Within r²SCAN+DMFT at 600 K with U = 4.6 eV and a fixed double counting, Ti5SnSb2 in I4/mcm (u: 4.6, double counting: fixed, bands: r2scan, kelvin: 600) is found to have a magnetic-ion character at the poorer band edge in DMFT, set to 0 if gapless or if a wide band determines the gap of 0.00 %.

V₃N₂ in Pmn2₁ was studied in r2SCAN, where its maximum on-site magnetic moment equals 0.55 μ_B, its saturation magnetization equals 0.00 T and its absolute spin polarisation at the Fermi level equals 0.00 %.

Within DD-RSH-CAM, S on O's site in Dy2OS2 in Pnma (remark: 4f levels left out) is found to have a (+2/0) charge transition level above the VBM of 1.36 eV and a (+2/0) charge transition level below the CBM of 2.24 eV.

TaV₂N₃ in R32 was studied in PBEsol, where its V/N equals 9.2 Å^3/atom.